DFT results

When BaRh2Sn [R-3m] is calculated with AM05, the cell volume V (hexagonal axes) is 298.1 Å³ and the number of formula units Z is 3.